{"formula": "NaLuO₂", "sg": "R3̄m", "case": "temperature: 300", "xc": "Boltzmann equation in PET-MAD, on a structure that the potential relaxed and DFT didn't", "κC/(κP + κC) at 300 K (phonon BTE, ML potential) [%]": 1.78, "four-phonon scattering rate normalized to the total rate for heat-carrying phonons at 300 K (BTE with MLP force constants) [%]": 10.1, "MLIP-BTE mean free path Λ50 at 50% thermal conductivity accumulation at 300 K [nm]": 30.5, "a-axis lattice thermal conductivity at 300 K (BTE, machine-learned potential) [W m⁻¹ K⁻¹]": 11.75, "κph,b (300 K, MLIP + BTE) [W m⁻¹ K⁻¹]": 11.75, "κL along c at 300 K (MLIP-BTE) [W m⁻¹ K⁻¹]": 4.19}